Task: estimate the r²SCAN result for orthorhombic CoMnS2 (cobalt manganese sulfide) (space group No. 31).
Answer: unit cell volume (8 atoms) 155.8 Å³

Q: What does LDA give for HfTaAl (space group Ima2)?
A: The conventional cell volume (12 atoms) is 213.0 Å³ and the volume per atom is 17.75 Å³.

Task: estimate the r²SCAN result for tetragonal Sc-Zr-Ta-Os compound Sc5Zr2Ta3Os10 (space group No. 139).
Answer: volume of the conventional unit cell (Z = 2) 656.8 Å³

Q: What does GGA-PBEsol give for orthorhombic Sr3P4 (strontium phosphide) (space group No. 43)?
A: The conventional cell volume (56 atoms) is 1408 Å³.

Task: estimate the r2SCAN+rVV10 result for cubic ordered In0.75Al0.25As (space group No. 215).
Answer: conventional cell volume (8 atoms) 213.0 Å³

Task: estimate the GGA-PBE result for Mg3SbN (space group Pm-3m).
Answer: unit cell volume 83.90 Å³ and number of atoms in the cell 5

Task: estimate the r²SCAN result for rhombohedral NaSn2P3O12 (space group No. 167).
Answer: cell volume (hexagonal axes) 1448 Å³ and number of formula units Z 6

Q: What does r2SCANh give for monoclinic Mg2BN2Br (space group No. 15)?
A: The volume of the unit cell is 368.6 Å³, the number of formula units Z is 4 and the volume per atom is 15.36 Å³.

Task: estimate the GGA-PBE result for rock-salt HfN (space group Fm-3m).
Answer: cell volume 94.13 Å³, number of atoms in the cell 8 and volume per atom 11.77 Å³

Task: estimate the r2SCAN+D3(BJ) result for monoclinic Ga3AlIn2Te5Se (space group No. 8).
Answer: unit-cell volume (24 atoms) 755.9 Å³

Task: estimate the EAM (force field) result for orthorhombic Ni-Cu compound NiCu3 (space group No. 65).
Answer: volume of the conventional unit cell (8 atoms) 93.48 Å³

Q: What does r2SCAN+D3(BJ)-ATM+SOC give for LaZnAsN (space group R3m)?
A: The cell volume V (hexagonal axes, 12 atoms) is 246.0 Å³.

Task: estimate the PBE+U result for orthorhombic MnVO4 (manganese vanadium oxide) (space group No. 74).
Answer: unit cell volume 265.9 Å³, number of atoms in the cell 24 and volume per atom 11.08 Å³

Task: estimate the r2SCAN+SOC result for Sr2Ru4Ge2AsP (space group Amm2).
Answer: volume of the unit cell 377.4 Å³ and number of formula units Z 2

Task: estimate the r²SCAN result for rhombohedral TlCuO3 (thallium copper oxide) (space group No. 161).
Answer: volume of the conventional unit cell (hexagonal axes) 331.2 Å³ and number of atoms in the cell 30

Q: What does GGA-PBEsol give for SrMg2Bi2 (space group P-3m1)?
A: The unit cell volume is 156.9 Å³ and the number of atoms in the cell is 5.